Computed values

FrPtF6 (space group R-3m) (+2% biaxial strain in the (0001) plane) was studied in HSE06 (remark: doubtful: the cell isn't fully relaxed; without LO-TO splitting), where its top optical phonon equals 646 cm-1.
Within r2SCAN, MgNi5As3 (space group Cmcm, no. 63) is found to have an interband ε2 (0.5 eV) of 73, an interband ε2 (0.75 eV) of 50, an interband ε2 (1 eV) of 33, an interband ε2 (1.25 eV) of 29, an interband ε2 (1.5 eV) of 26 and an interband ε2 (2 eV) of 17.
Within r²SCAN+rVV10, KLi2SbCl6 (space group R-3, no. 148) is found to have a mean Bader charge (K) of 0.88 e, a mean Bader charge (Li) of 0.91 e, a mean Bader charge (Sb) of 1.70 e and a mean Bader charge (Cl) of -0.74 e.
Hf3NiP2 (space group Pnma, no. 62) was studied in r2SCAN, where its states at Fermi level with spin-orbit coupling equals 0.44 per eV per atom and its cohesive energy with spin-orbit coupling equals 6.03 eV/atom.
MnGa (space group I4/mmm, no. 139) was studied in r2SCAN, where its unscreened plasma energy of free electrons equals 4.74 eV, its least unscreened plasma energy over polarisations equals 3.54 eV, its lowest plasmon equals 14.44 eV, its plasmonic quality −ε1/ε2 at 633 nm equals 0.05, its sunlight absorbed by an opaque piece equals 42 % and its daylight through a 10 nm film equals 22 %.
Within r2SCAN, Pr2Pt2In (space group P4/mbm) is found to have an elastic constant (C11) of 118 GPa, an elastic constant (C12) of 80.6 GPa, an elastic constant (C13) of 80.5 GPa, an elastic constant (C33) of 130 GPa, an elastic constant (C44) of 44.1 GPa and an elastic constant (C66) of 41.5 GPa.
ThCo2Ge2 (space group I4/mmm) was studied in r2SCAN, where its sizes of spin moments (with spin-orbit coupling, Co) equals 1.03 μB and its net spin moment (with spin-orbit coupling) equals 1.90 μB per formula unit.
LaSn (space group Cmcm, no. 63) was studied in r2SCAN, where its mean interband ε2 from 800 to 2500 nm equals 17.
Sc3GaO6 (space group R-3, no. 148) was studied in ensemble Monte Carlo (on r²SCAN's valleys corrected by HSE06) (remark: with couplings borrowed from higher states, still rising where the simulation ends), where its maximum drift velocity of electrons equals 0.40 10⁷ cm/s.
Within r2SCAN, RbMgVO4 (space group F-43m) is found to have an energy above hull of 52 meV/atom, a cohesive energy of 5.27 eV/atom and a density of 2.59 g/cm³.
WC(10-10) (P-6m2) on a Ti2AlN(10-10) (P6_3/mmc) substrate was studied in r²SCAN+rVV10, where its work of separation equals 3.02 J/m², its shortest distance across equals 2.04 Å and its contact potential equals 1.46 eV.
Within HSE06, KAg2F3 (space group Cmc2_1, no. 36) is found to have a calculated least direct gap of 2.52 eV and a calculated band gap with spin-orbit coupling of 2.42 eV.
Within r²SCAN+rVV10, RbO(001) (Immm) on a SrZrN2(10-14) (R-3m) substrate is found to have a work of separation of 0.231 J/m², a shortest distance across of 3.29 Å and an interface dipole of -0.961 eV.
IrRuCu2Al4 (space group P3m1) was studied in r²SCAN+SOC, where its density of states within about 0.2 eV of the Fermi level equals 0.430 states/eV per atom.
YAgSe2 (space group P2_12_12_1, no. 19) was studied in r2SCAN (remark: signs depend on the cell's orientation), where its ions' part of the Pockels coefficient (r63) equals 1.41 pm/V, its ions' part of the Pockels coefficient (r41) equals 1.37 pm/V and its ions' part of the Pockels coefficient (r52) equals 1.11 pm/V.
Within r2SCAN, RbY3F10 (space group P6_3mc, no. 186) is found to have an electrons per atom (filled shells, Rb 4p) of 6.0, a band centre from the valence band top (filled shells, Rb 4p) of -6.36 eV, an electrons per atom (filled shells, Y 4d) of 0.9, a band centre from the valence band top (filled shells, Y 4d) of -2.13 eV, an electrons per atom (filled shells, F 2p) of 5.6 and a band centre from the valence band top (filled shells, F 2p) of -1.31 eV.